r²SCAN predicts that Y₂HfS₅ (yttrium hafnium sulfide) [No. 62] has a VBM shift per unit temperature at 300 K excluding lattice expansion of 0.21 meV/K, a ZPR_v at fixed lattice constants of 60 meV and an electron–phonon renormalisation of the valence band maximum at 300 K with fixed lattice parameters of 98 meV.

r²SCAN gives rutile MgF2 [P42/mnm] a VBM shift per unit temperature at 300 K excluding lattice expansion of 0.59 meV/K, a ZPR_v at fixed lattice constants of 530 meV and an electron–phonon renormalisation of the valence band maximum at 300 K with fixed lattice parameters of 607 meV.

r²SCAN gives ordered CdTe₀.₅Se₀.₅ [No. 122] a VBM shift per unit temperature at 300 K excluding lattice expansion of 0.18 meV/K, a ZPR_v at fixed lattice constants of 26 meV and an electron–phonon renormalisation of the valence band maximum at 300 K with fixed lattice parameters of 67 meV.

r²SCAN predicts that NaHg2O2I [P6222] has a conduction band edge slope dE_c/dT at 300 K with fixed lattice parameters of -0.39 meV/K, a zero-point shift ΔE_CBM excluding lattice expansion of -82 meV and a fixed-lattice ΔE_CBM(300 K) of -168 meV.

r²SCAN gives IrSb₂ (iridium antimonide) [No. 14] a conduction band edge slope dE_c/dT at 300 K with fixed lattice parameters of -0.33 meV/K, a zero-point shift ΔE_CBM excluding lattice expansion of -37 meV and a fixed-lattice ΔE_CBM(300 K) of -113 meV.